{"formula": "β-trisilicon tetranitride", "case": "H at an interstitial site", "xc": "hybrid DFT (HSE06)", "remark": "shallow levels aren't counted", "most positive stable charge state [e]": 1, "most negative stable charge state [e]": -1}
{"formula": "β-Ga2O3", "sg": "C2/m", "case": "Al on Ga's site next to interstitial O", "xc": "hybrid DFT (HSE06)", "remark": "the host may rearrange around Al_Ga–O_i(+2); shallow levels aren't counted", "most positive stable charge state [e]": 2}
{"formula": "indium monophosphide", "case": "P–Si complex (P(In)–Si(In))", "xc": "hybrid DFT (HSE06)", "remark": "shallow levels aren't counted", "most positive stable charge state [e]": 3, "most negative stable charge state [e]": 1}
{"formula": "low quartz (silicon(IV) oxide)", "case": "Li at an interstitial site", "xc": "hybrid DFT (HSE06)", "remark": "shallow levels aren't counted", "most positive stable charge state [e]": 1}